Simulation summary

Formula  Space group  Case  Theory  Remark  Result
CeHf7O16  No. 1  electron carriers  r²SCAN+SOC  The undoped crystal's own electrons and holes change the coefficient by 10 μV/K or more up to 10¹⁸ per cm³ at 900 K, and the second set's often at heavier doping and lower temperature too. Those values hang on the gap, and on giving electrons and holes the same relaxation time. r2SCAN usually makes a gap too narrow. HSE06 gives these bands a gap of 3.56 eV; The electrons are so heavy that they may hop rather than move in bands, which the calculation assumes  thermopower at room temperature for a doping level of 1e+18 cm⁻³ -770 μV/K; thermopower at room temperature for a doping level of 1e+19 cm⁻³ -572 μV/K; thermopower at room temperature for a doping level of 1e+20 cm⁻³ -372 μV/K; thermopower at room temperature for a doping level of 1e+21 cm⁻³ -164 μV/K
RuSbAs  No. 31  -  r2SCAN  -  bandgap pressure coefficient αP 4.0 meV/GPa; calculated V(dE_g/dV) -0.56 eV; calculated dE_g^dir/d ln V -0.88 eV; inverse volume compressibility 140 GPa
CoPt7  No. 225  (001) in-plane biaxial strain of -2%  HISS  doubtful  strain-induced change in total energy 12.65 meV atom⁻¹; half-trace of the in-plane stress tensor (compression negative) -6.779 GPa
SrMg5Pt2  No. 71  -  r2SCAN  -  elastic shear modulus 24.6 GPa; modulus of elasticity 63.6 GPa; ν 0.29; mass per unit volume 5.50 g/cc; inverse volume compressibility 50.2 GPa; universal elastic anisotropy index 0.51